IrSF in R3m
functional: r²SCAN shifted to the HSE06 gap + SOC
computed absorption onset relative to the band gap: 0.72 eV
energy at which direct absorption first reaches 10 per micrometre: 2.95 eV
absorption coefficient at 589 nm from direct transitions: 0.00 per μm
ideal solar cell efficiency for a 0.5 μm thick absorber with direct absorption only: 5.3 %